Yb2La2Sb3 in I213, No. 199 / a learned potential, quasi-harmonic to first order, on a structure that the potential relaxed and DFT didn't / mean linear thermal expansivity at room temperature calculated with a machine-learned force field (MLFF): 13.8 ppm/K / average coefficient of linear thermal expansion between 300 and 1000 K from a machine-learned interatomic potential: 14.0 ppm/K / MLIP-predicted mode-averaged Gruneisen parameter at room temperature: 1.58 / α_V K_T (300 K, ML potential): 2.07 MPa/K / MLIP-predicted coefficient of thermal expansion α_a at room temperature: 13.8 ppm/K / linear thermal expansion coefficient along the b axis at room temperature from a machine-learned potential: 13.8 ppm/K
PrBr in P63/mmc, No. 194 / PET-OMat, quasi-harmonic to first order (on a structure that the potential relaxed and DFT didn't) / mean linear thermal expansivity at room temperature calculated with a machine-learned force field (MLFF): 26.4 ppm/K / MLIP-predicted coefficient of thermal expansion α_a at room temperature: 17.1 ppm/K / linear thermal expansion coefficient along the b axis at room temperature from a machine-learned potential: 17.1 ppm/K / coefficient of linear thermal expansion parallel to c at room temperature (machine learning force field): 44.9 ppm/K
half-Heusler HfCoSb in F-43m / PET-OMAD, quasi-harmonic to first order (on a structure that the potential relaxed and DFT didn't) / mean linear thermal expansivity at room temperature calculated with a machine-learned force field (MLFF): 8.3 ppm/K / average coefficient of linear thermal expansion between 300 and 1000 K from a machine-learned interatomic potential: 8.7 ppm/K / MLIP-predicted mode-averaged Gruneisen parameter at room temperature: 1.62 / MLIP-predicted coefficient of thermal expansion α_a at room temperature: 8.3 ppm/K / linear thermal expansion coefficient along the b axis at room temperature from a machine-learned potential: 8.3 ppm/K / coefficient of linear thermal expansion parallel to c at room temperature (machine learning force field): 8.3 ppm/K
NdEuAlO4 in I4mm / a learned potential, quasi-harmonic to first order, on a structure that the potential relaxed and DFT didn't / mean linear thermal expansivity at room temperature calculated with a machine-learned force field (MLFF): 10.1 ppm/K / average coefficient of linear thermal expansion between 300 and 1000 K from a machine-learned interatomic potential: 11.5 ppm/K / MLIP-predicted mode-averaged Gruneisen parameter at room temperature: 1.88 / α_V K_T (300 K, ML potential): 5.06 MPa/K / MLIP-predicted coefficient of thermal expansion α_a at room temperature: 8.9 ppm/K / linear thermal expansion coefficient along the b axis at room temperature from a machine-learned potential: 8.9 ppm/K